{"formula": "hcp vanadium", "sg": "P6_3/mmc, no. 194", "xc": "PET-OMat-S (machine-learned potential)", "unit cell volume (2 atoms) [Å³]": 27.74, "volume per atom [Å³]": 13.87}
{"formula": "InGa2N2Sb", "sg": "P3m1", "xc": "PET-MAD-S 1.6 (machine-learned potential)", "unit cell volume [Å³]": 103.3, "number of formula units Z": 1}
{"formula": "AgCdSCl", "sg": "P-4m2, no. 115", "xc": "HSE06+D3", "cell volume V [Å³]": 188.5, "number of atoms in the cell": 8}
{"formula": "RbTl3Cl2F2", "sg": "R-3m", "xc": "r²SCAN+rVV10", "unit-cell volume (hexagonal axes) [Å³]": 625.2, "number of formula units Z": 3}